With r2SCAN+rVV10, we obtain for C₁₄H₁₅BrO [P2₁] an enthalpy of formation of -0.1 eV atom⁻¹.